Calculated properties

[r2SCAN+rVV10 with HSE06 band edges] Pnma NiGe(001) on P21 Te2O5(001) (remark: this method failed a lab check: a barrier's change between two metals on one substrate): Ec − EF at the interface = 0.58 eV, EF − Ev at the interface = 2.76 eV
[r2SCAN with HSE06 band edges] ZrIr₃ on an AlP(001) substrate (remark: this method failed its lab check): Ec − EF at the interface = 0.72 eV, EF − Ev at the interface = 1.53 eV
[r2SCAN+rVV10 with HSE06 band edges] RuO₂(100) (P4₂/mnm)/CdSe(110) (F4̄3m) Schottky contact (remark: this method failed a lab check: a barrier's change between two metals on one substrate): Ec − EF at the interface = 0.42 eV, EF − Ev at the interface = 0.97 eV
[r2SCAN+rVV10 with HSE06 band edges] Cr(110) (Im3̄m)/NbFeSb(110) (F4̄3m) Schottky contact (remark: this method failed a lab check: a barrier's change between two metals on one substrate): Ec − EF at the interface = 0.41 eV, EF − Ev at the interface = 0.84 eV
[r²SCAN] O interstitial at the NiSi/Si interface with NiSi(212) ∥ Si(001), 1.69 x 10^14 cm^-2 (remark: another sort of site lies lower; an idealized interface; this method failed its lab check): electron Schottky barrier height = 0.53 eV, hole Schottky barrier height = 0.25 eV
[r2SCAN+rVV10 with HSE06 band edges] Cu(111) on La2O3(0001) (A-type sesquioxide structure): Ec − EF at the interface = 2.48 eV
[r2SCAN+rVV10 with HSE06 band edges] Au(111) on a SiC(110) (zinc blende structure) substrate: Ec − EF at the interface = 0.61 eV; vs lab value: Au on SiC (6H): Schottky barrier for electrons 1.43 eV (single crystal, (0001) face, n-type, IV)
[r2SCAN+rVV10 with HSE06 band edges] TbMg(100) (Pm3̄m)/Li₂O(111) (Fm3̄m) Schottky contact (remark: this method failed a lab check: a barrier's change between two metals on one substrate; 4f levels left out): Ec − EF at the interface = 2.15 eV, EF − Ev at the interface = 4.52 eV
[r2SCAN with HSE06 band edges] Gd on a Si(110) substrate (remark: 4f levels left out): Ec − EF at the interface = 0.401 eV, EF − Ev at the interface = 0.718 eV; vs lab value: Gd on Si: Schottky barrier for electrons 0.37 eV (n-type; contact is a silicide of the listed metal)
[r2SCAN+rVV10 with HSE06 band edges] Fm-3m Ag(110) on R3m BaTiO3(11-20) (remark: this method failed a lab check: a barrier's change between two metals on one substrate): Ec − EF at the interface = 0.237 eV, EF − Ev at the interface = 3.43 eV
[r2SCAN+rVV10 with HSE06 band edges] Fm-3m NiSi2(110) on Fd-3m Ca2Ta2O7(110) (remark: this method failed a lab check: a barrier's change between two metals on one substrate): Ec − EF at the interface = 1.35 eV, EF − Ev at the interface = 2.36 eV
[r2SCAN+rVV10 with HSE06 band edges] P-6m2 LiPd(10-11) on P-3m1 MgI2(0001) (remark: this method failed a lab check: a barrier's change between two metals on one substrate): Ec − EF at the interface = 0.44 eV, EF − Ev at the interface = 3.69 eV
[r2SCAN with hybrid band edges] Hf₀.₉Y₀.₁O₁.₉₅ deposited on monolayer WS₂ (remark: a learned potential made the glass; this method failed its lab check): conduction band discontinuity (Hf₀.₉Y₀.₁O₁.₉₅ relative to WS₂) = 2.001 eV, valence band discontinuity (barrier for holes) = 2.079 eV
[r2SCAN+rVV10 with HSE06 band edges] Cr(110) (Im3̄m)/CdSiAs₂(101) (I4̄2d) Schottky contact (remark: this method failed a lab check: a barrier's change between two metals on one substrate): Ec − EF at the interface = 0.97 eV, EF − Ev at the interface = 0.49 eV
[r2SCAN+rVV10 with HSE06 band edges] WSi₂(001) (I4/mmm)/CaSO₄(010) (Cmcm) Schottky contact (remark: this method failed a lab check: a barrier's change between two metals on one substrate): Ec − EF at the interface = 3.07 eV, EF − Ev at the interface = 5.15 eV
[r2SCAN+rVV10 with HSE06 band edges] Rh(001) on a HfO₂(001) (tetragonal zirconia structure) substrate: Ec − EF at the interface = 2.34 eV